DFT results

## Tl2Cu2SnTe4 (space group Ibam), (100) facet
r2SCAN+rVV10 results
surface energy σ: 0.32 J/m²

## Mg4HgCd4S9 (space group P3m1), (11-22) facet
r2SCAN results
remark: perhaps lowered by a distortion
surface energy σ: 0.61 J/m²